First-principles data

BaSrPt4 (F-43m, no. 216) by r2SCAN meta-GGA => cell volume V 494.4 Å³, number of formula units Z 4
Pd7BiAs2 (I4/mmm) by r2SCAN meta-GGA => cell volume V 340.2 Å³, number of formula units Z 2, volume per atom 17.01 Å³
zinc-blende beryllium sulphide (F-43m, no. 216) by HSE06+D3 => cell volume V 110.4 Å³, number of formula units Z 4
VFe2 (P-3m1, no. 164) by PET-OMat-S (machine-learned potential) => cell volume V (3 atoms) 34.61 Å³
W2Mo3S10 (Cm, no. 8) by r²SCAN+rVV10 => cell volume V (30 atoms) 542.1 Å³, volume per atom 18.07 Å³
La2Pd2GeAs (P-6m2, no. 187) by AM05 => cell volume V (Z = 1) 132.4 Å³
GaBP2 (Pmc2_1, no. 26) by PET-MAD-S 1.6 (machine-learned potential) => cell volume V (8 atoms) 124.5 Å³
Rb2KTlBr4 (P2/m, no. 10) by r2SCAN meta-GGA => cell volume V (8 atoms) 312.6 Å³
AsPO4 (Cmcm, no. 63) by r2SCAN meta-GGA => cell volume V 318.1 Å³, number of formula units Z 4
Pd2Co2GeSi (P-6m2, no. 187) by PET-OMat-S (machine-learned potential) (remark: not the ground state) => cell volume V 79.34 Å³, number of atoms in the cell 6
Ta7Nb (Im-3m, no. 229) by DFT (PBE) => cell volume V 292.5 Å³, number of atoms in the cell 16
Na2MnFeF7 (Imma) by r²SCAN+U => cell volume V (44 atoms) 585.6 Å³, volume per atom 13.31 Å³
SbNbP2Br2 (P-6m2) by DFT-LDA => cell volume V 125.1 Å³, number of atoms in the cell 6
MnNb3S6 (P6_322, no. 182) by r2SCAN meta-GGA => cell volume V 369.0 Å³, number of formula units Z 2
PdTe2 (P-3m1) by PET-OMAD-S (machine-learned potential) => cell volume V 71.26 Å³, number of formula units Z 1
Y5Ag (P4/mmm) by PET-MAD-S 1.6 (machine-learned potential) => cell volume V (6 atoms) 181.2 Å³
GaAlO3 (R3m) by rSCAN => cell volume V (hexagonal axes) 288.6 Å³, number of formula units Z 6
Ru (Im-3m) by RPBE => cell volume V (2 atoms) 28.87 Å³, volume per atom 14.43 Å³
Cd3AlGa2As3Se3 (Cm, no. 8) by DFT (PBEsol) => cell volume V 604.7 Å³, number of atoms in the cell 24
KAg2SbSe4 (I-42m) by rev-vdW-DF2 => cell volume V (16 atoms) 454.5 Å³
wurtzite cadmium(II) sulfide by r²SCANh => cell volume V (Z = 2) 101.2 Å³, volume per atom 25.29 Å³
In3AlSb4 (P3m1) by MACE-MPA-0 (machine-learned potential) => cell volume V 276.0 Å³, number of formula units Z 1
C6Br4O6Ru2 (C2/m, no. 12) by rVV10 => cell volume V (36 atoms) 693.4 Å³
indium monobromide (Fm-3m, no. 225) by DFT (PBEsol) => cell volume V 273.3 Å³, number of formula units Z 4
hcp Al (P63/mmc) by EAM (force field) => cell volume V 34.03 Å³, number of atoms in the cell 2
TiCoPt2 (P4/mmm, no. 123) by r2SCAN meta-GGA => cell volume V (4 atoms) 56.12 Å³
CoPdSn2 (P-3m1) by r2SCAN meta-GGA => cell volume V (4 atoms) 73.34 Å³, volume per atom 18.33 Å³
NaGdSe2 (R-3m) by DFT (PBEsol) => cell volume V (hexagonal axes) 304.8 Å³, number of formula units Z 3, volume per atom 25.40 Å³
GeNbCl5F3 (P-1) by r²SCAN+rVV10 => cell volume V 479.2 Å³, number of formula units Z 2, volume per atom 23.96 Å³
MnCuAg2 (P4/mmm, no. 123) by DFT (PBE) (remark: not the ground state) => cell volume V 63.07 Å³, number of formula units Z 1
Ru3Ge (P6_3/mmc, no. 194) by r2SCAN meta-GGA => cell volume V (Z = 2) 110.8 Å³
IrCu2 (P-3m1, no. 164) by BEEF-vdW => cell volume V 39.89 Å³, number of formula units Z 1